HSE06 predicts that Nb2Co3Si Laves phase has a conventional cell volume of 148.5 Å³ and a number of atoms in the cell of 12.
HSE06 gives GaIn3As3Sb [Cm, #8] a conventional cell volume of 456.8 Å³ and a number of formula units Z of 2.
PBEsol gives PdAu2CdZn4 [R-3m, #166] a conventional cell volume (hexagonal axes) of 367.6 Å³ and a number of atoms in the cell of 24.
PET-OMat-S (machine-learned potential) predicts that PdCoO2 delafossite has a conventional cell volume (hexagonal axes, 12 atoms) of 126.1 Å³.
r2SCAN+U predicts that SrMn4(PO4)6 [P21, #4] has a conventional cell volume (Z = 2) of 865.9 Å³.
LDA predicts that RuCoSi2 [P4/mmm, #123] has a conventional cell volume (Z = 1) of 44.98 Å³.
rev-vdW-DF2 predicts that bismuth oxide iodate (BiO(IO3)) [Pca21, #29] has a conventional cell volume of 358.6 Å³ and a number of formula units Z of 4.
PBE gives Os4Rh3B4 [Fmmm, #69] a conventional cell volume of 506.9 Å³, a number of atoms in the cell of 44 and a volume per atom of 11.52 Å³.